Within r2SCAN, Dy$_6$CoTe$_2$ (space group P-62m) is found to have a Curie temperature excluding 4f moments of 84 K, a T$_{MF}$ (4f moments excluded) of 143 K, a Curie–Weiss temperature excluding 4f moments of 143 K and an energy span of the magnon dispersion of 61 meV.
pyrochlore Dy$_2$V$_2$O$_7$ was studied in r2SCAN+U, where its Curie temperature excluding 4f moments equals 60 K, its T$_{MF}$ (4f moments excluded) equals 86 K, its Curie–Weiss temperature excluding 4f moments equals 86 K, its energy span of the magnon dispersion equals 59 meV, its stiffness constant D in the magnon dispersion E = Dq² equals 108 meV Å² and its exchange stiffness constant equals 0.69 pJ/m.